First-principles data

[r²SCAN+rVV10] BiK3S3 (space group P213): mean K Bader volume = 21.2 Å³, mean Bi Bader volume = 30.6 Å³, mean S Bader volume = 37.1 Å³